First-principles data

K$_2$B$_2$VO$_6$ in R-3m by PBE+U -> net magnetic moment 1.00 μB/formula unit
CuNbSe$_2$ in P6$_3$mc by r2SCAN -> total magnetic moment per formula unit 0.00 μB
Mn2NiCuSb2 in P-4m2 by SCAN -> total magnetic moment per formula unit 8.96 μB
copper(I) perrhenate in C2/c by r²SCAN+rVV10 -> total spin moment 0.00 μB/formula unit
CsCoS$_2$ in Immm by BEEF-vdW (remark: other calculations of this phase find no net moment) -> total spin moment 2.56 μB per formula unit
Mg$_3$Co$_9$Si$_{16}$O$_{39}$(CN)F$_9$ in P1 by r²SCAN+U (remark: the magnetic order is undecided) -> net magnetisation 27.00 μB per formula unit
K$_2$Ag$_2$F$_9$ in Cm by r2SCAN (remark: the magnetic order is undecided) -> total magnetic moment 1.00 μB per formula unit
CaMnAu$_2$ in Fm-3m by r2SCAN (remark: another spin order may be lower) -> magnetic moment per formula unit 4.57 μB
Pt$_{35}$SnS$_{36}$ in Pmmm by r²SCANh -> total magnetic moment 0.00 μB/formula unit
Ru3Cu2Co2 in C2/m by WC (remark: another spin order may be lower) -> net magnetic moment 2.52 μB/formula unit
HfSn$_2$O$_6$ in Pmma by r2SCAN -> total magnetic moment 0.00 μB/formula unit
LiLaO$_2$ in Cmcm by r2SCAN -> net magnetic moment 0.00 μB per formula unit
Pd$_6$Tl$_2$H in P4/mmm by r2SCAN -> total spin moment 0.00 μB per formula unit
CuAm$_2$(SO$_4$)$_2$(TeO$_3$)$_2$ in P-1 by r2SCAN -> magnetic moment 11.00 μB/formula unit
Mn$_8$Ir$_9$Au$_5$Al$_4$ in Cmmm by r2SCAN -> net magnetic moment per f.u. 0.00 μ_B
MnFePdNi$_9$ in P4mm by PBE (remark: another spin order may be lower) -> net magnetic moment per f.u. 12.15 μ_B